Calculated properties

PtCrTe₄ (P2/m) by r²SCAN+rVV10 → magnetic moment per formula unit 0.00 μB
BaLaCuS₃ (Pnma) by HSE06 hybrid DFT → magnetic moment 0.00 μB/formula unit
L10 FePt by MS1 → magnetic moment 3.41 μB per formula unit
SrCaNb2O6 (R3) by DFT (PBEsol) (remark: the magnetic order is undecided) → magnetic moment per formula unit 2.0 μB
HfMoSb4 (Cm) by DFT-LDA → total magnetic moment 0.00 μB per formula unit
NaNiO₂ (P2/c) by DFT (PBEsol) → total magnetic moment per formula unit 0.00 μB
rutile HfO2 (P42/mnm) by r²SCAN+rVV10 → total spin moment 0.00 μB/formula unit
CaNiSn₃ (I4mm) by r2SCAN meta-GGA → total spin moment per formula unit 0.00 μB